Computed values

Ca2Mg2Se3S in Amm2 / GGA-PBEsol / volume of the unit cell 388.3 Å³ / number of formula units Z 2